Computed values

## CaZn2P2(0001) on a MgO(100) substrate
r2SCAN+rVV10 results
W_sep: 0.576 J/m2
shortest interfacial contact distance: 2.13 Å
interfacial dipole energy: 1.12 eV

## Ba2Te7O16 (P2)
hybrid DFT (HSE06) results
net magnetic moment μ: 0.0 Bohr magnetons per atom

## In2Ga2STeSe2 (Pm)
HSE06+D3(BJ) results
V/N: 26 Å^3/atom

## Mn-Ga compound MnGa (C2/m)
r2SCAN + spin-orbit coupling results
magnetic anisotropy energy density: 0.25 MJ/m³
magnetic anisotropy ΔE: 0.044 meV per magnetic atom
lab value: MnGa (L1_0, P4/mmm): magnetic anisotropy constant = 2.17 MJ/m³ (perpendicular anisotropy, highest reported value)

## BaAlNbO5 (barium aluminum niobium oxide) (C2/c), O vacancy defect, site 8f at 0.2 0.43 0.9, in the growth that favours it most
r2SCAN with HSE06 band edges results
remark: further charges may be stable
formation energy (E_F = E_g/2): -1.93 eV

## Pd8Cu2Se (palladium copper selenide) (Immm)
DFT (r2SCAN) results
formation energy per atom: -0.1 eV/atom

## NaPd3O4 (sodium palladium oxide) (Pm-3n)
DFT (r2SCAN) results
real relative permittivity (n² − k²) at 633 nm: 5.7
imaginary part of the relative permittivity at 633 nm: 10

## Lu3TlC (lutetium thallium carbide) (Pm-3m)
HSE06 + spin-orbit coupling results
thermoelectric power of the undoped crystal at 300 K: -59 uV/K
thermoelectric power of the undoped crystal at 600 K: -54 uV/K
thermoelectric power of the undoped crystal at 900 K: -39 uV/K

## Er4CdS2 (erbium cadmium sulfide) (Cmcm)
DFT (r2SCAN) results
rigidity modulus: 38 GPa
modulus of elasticity in tension: 99 GPa

## Y-Co-Ga compound YCoGa5 (P4/mmm)
DFT (r2SCAN) results
Y 4d partial density of states at the Fermi level per eV per Y atom: 0.30
Co 3d partial density of states at the Fermi level per eV per Co atom: 0.51
Ga 4s partial density of states at the Fermi level per eV per Ga atom: 0.032
Ga 4p partial density of states at the Fermi level per eV per Ga atom: 0.16

## C20H26CoF8N4O10(001) surface (P-1), terminated by a half-occupied layer of H over 2 H (out of FH2), CH (out of CFH) and H, from the bulk band edges
r2SCAN+rVV10 results
surface electron affinity (EA): 2.6 eV

## C32H32N2O3 (C2)
r2SCAN+rVV10 results
electron band mass: 20.00 m_e